Simulation summary

La2Pd3GaAs4 (space group #115) / r2SCAN meta-GGA / density: 7.95 g/cc
AuO (space group #14) / r2SCAN + SOC / spin-splitting energy ΔE (VB): 0.00 meV / coefficient α of the SOC-induced valence-band spin splitting: 0.00 eV Å / conduction-band spin splitting: 0.00 meV / CB spin-splitting coefficient α: 0.00 eV Å